Simulation summary

NbC (No. 194) by DFT-PBEsol -> cell volume V (Z = 2) 51.43 Å³